Simulation summary

Formula & Space group & Method & Result \\
\hline
Fe$_{9}$Ti$_{7}$O$_{24}$ & P1, triclinic & r2SCAN+U & stiffness matrix element C$_{45}$ -0.2 GPa; stiffness matrix element C$_{46}$ -5.3 GPa; stiffness matrix element C$_{56}$ -4.5 GPa \\
SrTiF6 & R-3 & r2SCAN meta-GGA & stiffness matrix element C$_{11}$ 13.6 GPa; stiffness matrix element C$_{12}$ -10.6 GPa; stiffness matrix element C$_{13}$ 4.3 GPa; stiffness matrix element C$_{33}$ 27.0 GPa; stiffness matrix element C$_{44}$ 19.4 GPa; stiffness matrix element C$_{14}$ -9.5 GPa \\
Zr$_{6}$RhZn$_{5}$ & Immm, orthorhombic & r2SCAN meta-GGA & stiffness matrix element C$_{11}$ 192 GPa; stiffness matrix element C$_{12}$ 106 GPa; stiffness matrix element C$_{13}$ 68.1 GPa; stiffness matrix element C$_{22}$ 155 GPa; stiffness matrix element C$_{23}$ 106 GPa; stiffness matrix element C$_{33}$ 193 GPa \\
La$_{5}$InS$_{8}$ & I$\bar{4}$, tetragonal & r2SCAN meta-GGA & stiffness matrix element C$_{16}$ 8.2 GPa \\
Cu$_{2}$PdGa & P4/mmm, tetragonal & r2SCAN meta-GGA & stiffness matrix element C$_{11}$ 191 GPa; stiffness matrix element C$_{12}$ 161 GPa; stiffness matrix element C$_{13}$ 137 GPa; stiffness matrix element C$_{33}$ 193 GPa; stiffness matrix element C$_{44}$ 65.9 GPa; stiffness matrix element C$_{66}$ 81.7 GPa \\
Na$_{3}$Ba$_{2}$B$_{6}$O$_{12}$F & P6$_{3}$/m, hexagonal & r2SCAN meta-GGA & stiffness matrix element C$_{11}$ 116 GPa; stiffness matrix element C$_{12}$ 45.8 GPa; stiffness matrix element C$_{13}$ 30.6 GPa; stiffness matrix element C$_{33}$ 77.6 GPa; stiffness matrix element C$_{44}$ 7.8 GPa \\
TiV(PO$_{4}$)$_{2}$ & P1, triclinic & r2SCAN+U & stiffness matrix element C$_{45}$ -4.9 GPa; stiffness matrix element C$_{46}$ 4.2 GPa; stiffness matrix element C$_{56}$ 0.9 GPa \\
beryllium diphosphide (BeP$_{2}$) & C2/c, monoclinic & r2SCAN meta-GGA & stiffness matrix element C$_{11}$ 176 GPa; stiffness matrix element C$_{12}$ 52.4 GPa; stiffness matrix element C$_{13}$ 55.3 GPa; stiffness matrix element C$_{22}$ 176 GPa; stiffness matrix element C$_{23}$ 55.2 GPa; stiffness matrix element C$_{33}$ 174 GPa \\